## Co2Si (100)/HfSe3 (10-1) junction, lattice match 3
r2SCAN+rVV10 results
remark: this method failed a lab check: work of separation
work of separation: 2.63 J/m^2

## Mo3Ga (100)/Ca3VN3 (100) junction
r2SCAN+rVV10 results
remark: this method failed a lab check: work of separation
work of separation: 1.84 J/m^2

## HoAs (100)/Pt (100) junction
r2SCAN+rVV10 results
work of separation: 3.23 J/m^2
minimum atom–atom distance between film and substrate: 2.41 Å
V_CPD: -1.74 eV

## I-42d AgGaSe2(101) on I-42d CuInSe2(101)
r2SCAN+rVV10 results
work of separation: 1.09 J/m^2
d_min across the interface: 2.41 Å
dipole at the interface: 0.10 eV

## Sb2Se3 (100)/YScO3 (001) junction
r2SCAN+rVV10 results
work of separation: 0.63 J/m^2
minimum atom–atom distance between film and substrate: 2.11 Å
interfacial dipole energy: 0.35 eV

## Lu2O3 (100)/Cu2ZnGeS4 (001) junction
r2SCAN+rVV10 results
work of separation: 1.08 J/m^2
minimum atom–atom distance between film and substrate: 1.86 Å
interfacial dipole energy: -1.22 eV

## AgI (100)/Ca2Si (100) junction
r2SCAN+rVV10 results
work of separation: 1.33 J/m^2
minimum atom–atom distance between film and substrate: 2.51 Å
interfacial dipole energy: 3.27 eV

## orthorhombic SrZrO3 (001)/ZnSe (110) junction
r2SCAN+rVV10 results
work of separation: 1.05 J/m^2
minimum atom–atom distance between film and substrate: 1.95 Å
interfacial dipole energy: -1.16 eV

## SrTe (100)/MgTe (10-10) junction
r2SCAN+rVV10 results
work of separation: 0.426 J/m^2
minimum atom–atom distance between film and substrate: 2.88 Å
interfacial dipole energy: -1.40 eV

## P63/mmc Ti3Al(0001) on I4/mcm Ta5Si3(101)
r2SCAN+rVV10 results
work of separation: 4.35 J/m^2
minimum atom–atom distance between film and substrate: 2.61 Å
V_CPD: 0.16 eV

## IrAs3 (100)/PrOCl (001) junction
r2SCAN+rVV10 results
work of separation: 0.35 J/m^2
minimum atom–atom distance between film and substrate: 3.28 Å
interfacial dipole energy: -0.28 eV